Ti20Ga7Sn8 (space group Cmcm) by r2SCAN → D_calc 6.46 g/cm³, energy relative to competing phases 24 meV/atom, cohesive energy Ec 4.46 eV atom⁻¹, N(EF) 0.53 per eV per atom
CaBPO5 (space group P3121) by r2SCAN → D_calc 3.16 g/cm³, energy relative to competing phases -7 meV/atom, cohesive energy Ec 6.10 eV atom⁻¹; vs observed: density = 3.106 g/cm³ (hexagonal)
BaMgTaN3 (space group P21/c), non-spin-polarized by r2SCAN → D_calc 6.47 g/cm³, cohesive energy Ec 5.63 eV atom⁻¹
Y4Zr4O5N4I6 (space group I-4m2) by r²SCAN+rVV10 → D_calc 5.45 g/cm³, energy relative to competing phases 92 meV/atom, cohesive energy Ec 6.10 eV atom⁻¹
Ta2VO7 (space group P21/c) by r²SCAN+U+rVV10 → D_calc 6.73 g/cm³, energy relative to competing phases 21 meV/atom
a-Si29.1Ca9.2O50.6N11.1 by r²SCAN+rVV10 (remark: a learned potential made the glass) → material density 2.70 g/cm³
ordered TaVSi2As0.5P1.5 (space group I4mm) by r2SCAN → D_calc 7.135 g/cm³, mean nearest-neighbour distance 2.506 Å, unit cell dimension a 4.793 Å, c 15.07 Å, mean nearest-neighbour (NN) distance of arsenic for a coordination number of 9 2.732 Å, mean nearest-neighbour (NN) distance of phosphorus for a coordination number of 9 2.728 Å
Mg3MnN2O (space group P4/mmm) by r2SCAN → D_calc 3.734 g/cm³, mean nearest-neighbour distance 1.981 Å, unit cell dimension a 3.060 Å, c 8.164 Å, ⟨dNN⟩ (Mn site, 2-fold coordination) 1.847 Å
amorphous tungsten-palladium-iridium alloy (61 at.% W, 32 at.% Pd and 7 at.% Ir) by r2SCAN (remark: a learned potential made the glass) → material density 16.641 g/cm³, ⟨CN⟩ 12.331, mean bond length 2.821 Å, formation energy per atom (E_form) 0.271 eV atom⁻¹
Ge2TeI2 (space group R-3m) by r²SCAN+rVV10 → D_calc 5.48 g/cm³, energy relative to competing phases 35 meV/atom, cohesive energy Ec 2.86 eV atom⁻¹
alpha-Cr, non-spin-polarized by r2SCAN → D_calc 7.63 g/cm³, cohesive energy Ec 3.23 eV atom⁻¹, N(EF) 0.585 per eV per atom; vs observed: Cr (Im-3m): cohesive energy = 95 kcal/mol, or 4.12 eV per atom (298 K); Cr (bcc, Im-3m): density = 7.19 g/cm³ (293 K)
rock-salt BaO by PBEsol → D_calc 6.158 g/cm³, mean nearest-neighbour distance 2.744 Å, unit cell dimension a 5.489 Å, ⟨dNN⟩ (Ba site, 6-fold coordination) 2.744 Å; vs observed: density = 5.992 g/cm³ (cubic, single crystal, 298 K), a = 5.534 Å (cubic)